FeHCl6 (C2/m, #12), under 2 GPa pressure
functional: r²SCAN+SOC
magnetic moment per atom: 0.00 μB/atom

BaRhSO6 (P312, #149), +0.75% [0001]/[11-20] shear strain
functional: DFT-r2SCAN
magnetic moment per atom: 0.11 μB/atom

Zn3Al5SiSb3Te4 (Pm, #6)
functional: r²SCAN+rVV10
magnetic moment per atom: 0.00 μB/atom

BaHgPuTe3 (P21/m, #11)
functional: r²SCAN+rVV10
magnetic moment per atom: 0.00 μB/atom

Ag2Zn3O4 (Pna21, #33)
functional: DFT-r2SCAN
magnetic moment per atom: 0.00 μB/atom

NiMoO3 (Cmcm, #63)
functional: DFT-r2SCAN
magnetic moment per atom: 0.00 μB/atom

Mg2NiIr5B2 (P4/mbm)
functional: DFT-r2SCAN
magnetic moment per atom: 0.00 μB/atom

Sc2Ru3Si (P63/mmc, #194)
functional: DFT-r2SCAN
magnetic moment per atom: 0.30 μB/atom

CdZnInOF5 (P21/c, #14)
functional: r²SCAN+rVV10
magnetic moment per atom: 0.00 μB/atom

Ba3LaMn2O8 (Amm2)
functional: r²SCAN+U
magnetic moment per atom: 0.50 μB/atom

Mn8O21 (P-1, #2)
functional: r²SCAN+U
magnetic moment per atom: 0.00 μB/atom

CrIr7 (Fm-3m, #225)
functional: DFT-r2SCAN
magnetic moment per atom: 0.24 μB/atom

Li4MgZr15N20 (P4/m)
functional: DFT-r2SCAN
magnetic moment per atom: 0.00 μB/atom

Na7Ti16O32 (Pm, #6)
functional: DFT-r2SCAN
remark: the magnetic order is undecided
magnetic moment per atom: 0.13 μB/atom

Sr2MnWO6 (P21/c, #14)
functional: DFT-HSE06
magnetic moment per atom: 0.00 μB/atom

LiFeAlH6 (P63, #173)
functional: DFT-r2SCAN
magnetic moment per atom: 0.00 μB/atom

Cs2HfWB2O9 (P212121, #19)
functional: DFT-r2SCAN
magnetic moment per atom: 0.00 μB/atom

PtNi2Ga (P4/mmm, #123)
functional: DFT-HSE06
magnetic moment per atom: 0.31 μB/atom

Ce2PuN2Se2 (C2/m)
functional: DFT-r2SCAN
magnetic moment per atom: 0.86 μB/atom

Cr4AlGeC2(11-20) surface (P-6m2, #187), 5.7 Å slab
functional: DFT-PBEsol
magnetic moment per atom: 0.51 μB/atom

ordered Hf0.5Zr0.5IrCoTl (P-4m2, #115)
functional: DFT-PBEsol
magnetic moment per atom: 0.26 μB/atom

TaNbTe4 (P-6m2)
functional: r²SCAN+rVV10
magnetic moment per atom: 0.28 μB/atom

Li7NbO6 (P1, #1)
functional: DFT-r2SCAN
magnetic moment per atom: 0.00 μB/atom

NdPtSn (P-62m, #189)
functional: DFT-r2SCAN
remark: 4f moments left out
magnetic moment per atom: 0.00 μB/atom

ZrFePt4 (F-43m, #216)
functional: LAK
magnetic moment per atom: 0.51 μB/atom

ordered Hg0.25Zn0.75Se (Pmn21, #31)
functional: DFT-HSE06
magnetic moment per atom: 0.00 μB/atom

AgBi4Te2 (P-3m1, #164)
functional: r²SCAN+rVV10
magnetic moment per atom: 0.00 μB/atom

W5Re2C7 (P-6m2, #187)
functional: DFT-r2SCAN
magnetic moment per atom: 0.00 μB/atom

FeRh4Ga5 (P4/mmm)
functional: DFT-r2SCAN
magnetic moment per atom: 0.00 μB/atom

Na3CrV3Se8 (R-3m, #166)
functional: DFT-r2SCAN
magnetic moment per atom: 0.53 μB/atom

Ta3Fe2 (P4/mmm, #123)
functional: DFT-r2SCAN
magnetic moment per atom: 0.39 μB/atom

Ca2LaN2 (P-3m1, #164)
functional: vdW-DF-cx
magnetic moment per atom: 0.00 μB/atom